First-principles data

| compound | space group | method | result |
|---|---|---|---|
| Cu1 O3 Y1 | R-3c, rhombohedral | PBEsol+U | unit cell volume (hexagonal axes) 315.4 Å³; number of formula units Z 6 |
| Cu1 Ta1 | R-3m, rhombohedral | PBE | unit cell volume (hexagonal axes, Z = 3) 93.72 Å³ |